{"compound": "tetragonal Zr5FeSb2", "space_group": "I4/mcm", "method": "r2SCAN", "Fe-projected spin moment magnitude from a calculation with spin-orbit coupling [μ_B]": 2.77, "net spin magnetic moment including spin–orbit interaction [μB per formula unit]": 2.81}
{"compound": "orthorhombic HfZr2FeRh2Al3", "space_group": "Amm2", "method": "r2SCAN", "Fe-projected spin moment magnitude from a calculation with spin-orbit coupling [μ_B]": 1.99}
{"compound": "cubic SrLa3Sb3", "space_group": "P213", "method": "r2SCAN+rVV10", "La-projected spin moment magnitude from a calculation with spin-orbit coupling [μ_B]": 0.25, "net spin magnetic moment including spin–orbit interaction [μB per formula unit]": 1.85}
{"compound": "tetragonal NiPdPt4", "space_group": "P4/mmm", "method": "r2SCAN", "Ni-projected spin moment magnitude from a calculation with spin-orbit coupling [μ_B]": 1.04, "Pd-projected spin moment magnitude from a calculation with spin-orbit coupling [μ_B]": 0.27, "net spin magnetic moment including spin–orbit interaction [μB per formula unit]": 2.34}
{"compound": "Mg2HfVO6", "space_group": "P1", "method": "r2SCAN+U", "V-projected spin moment magnitude from a calculation with spin-orbit coupling [μ_B]": 0.77, "net spin magnetic moment including spin–orbit interaction [μB per formula unit]": 1.00}
{"compound": "Ti3Mn2Au", "space_group": "P4/mmm", "method": "r2SCAN", "Mn-projected spin moment magnitude from a calculation with spin-orbit coupling [μ_B]": 2.79}
{"compound": "monoclinic EuUI6", "space_group": "C2/c", "method": "r2SCAN+rVV10", "Eu-projected spin moment magnitude from a calculation with spin-orbit coupling [μ_B]": 6.72, "U-projected spin moment magnitude from a calculation with spin-orbit coupling [μ_B]": 2.13, "net spin magnetic moment including spin–orbit interaction [μB per formula unit]": 8.88}
{"compound": "rhombohedral K4Sc3US8", "space_group": "R-3m", "method": "r2SCAN", "U-projected spin moment magnitude from a calculation with spin-orbit coupling [μ_B]": 2.20, "net spin magnetic moment including spin–orbit interaction [μB per formula unit]": 2.87}
{"compound": "trigonal CaCoOsO6", "space_group": "P312", "method": "r2SCAN+U", "Os-projected spin moment magnitude from a calculation with spin-orbit coupling [μ_B]": 0.35}
{"compound": "Sc2Hf3Fe2", "space_group": "C2/m", "method": "r2SCAN", "Fe-projected spin moment magnitude from a calculation with spin-orbit coupling [μ_B]": 1.33}
{"compound": "tetragonal Cs4PuO5", "space_group": "I4", "method": "r2SCAN+U", "Pu-projected spin moment magnitude from a calculation with spin-orbit coupling [μ_B]": 1.73}
{"compound": "tetragonal TaFePt2", "space_group": "P4/mmm", "method": "r2SCAN", "Ta-projected spin moment magnitude from a calculation with spin-orbit coupling [μ_B]": 0.26, "Fe-projected spin moment magnitude from a calculation with spin-orbit coupling [μ_B]": 2.68}
{"compound": "tetragonal K2NiWO2(PO4)2", "space_group": "P41212", "method": "r2SCAN+U", "Ni-projected spin moment magnitude from a calculation with spin-orbit coupling [μ_B]": 1.72, "net spin magnetic moment including spin–orbit interaction [μB per formula unit]": 2.00}
{"compound": "Ag2CuPtO4", "space_group": "P2/m", "method": "r2SCAN+U", "Cu-projected spin moment magnitude from a calculation with spin-orbit coupling [μ_B]": 0.61}
{"compound": "orthorhombic FePd5Pt6", "space_group": "Cmmm", "method": "r2SCAN", "Fe-projected spin moment magnitude from a calculation with spin-orbit coupling [μ_B]": 3.55, "Pt-projected spin moment magnitude from a calculation with spin-orbit coupling [μ_B]": 0.30, "net spin magnetic moment including spin–orbit interaction [μB per formula unit]": 6.47}
{"compound": "cubic PbMn7O12", "space_group": "Im-3", "method": "r2SCAN+U", "Mn-projected spin moment magnitude from a calculation with spin-orbit coupling [μ_B]": 3.41, "net spin magnetic moment including spin–orbit interaction [μB per formula unit]": 26.99}